1. hexagonal CCaNi3Zn (P6/mmm, hexagonal): HSE06 calculated Eg 0.00 eV
2. tetragonal BiInPd2Zr2 (I-42d, tetragonal): WC calculated Eg 0.41 eV
3. orthorhombic AlCa3Ge2 (Pnma, orthorhombic): r²SCAN calculated Eg 0.00 eV
4. C17H19N (P-1): HSE06 calculated Eg 4.73 eV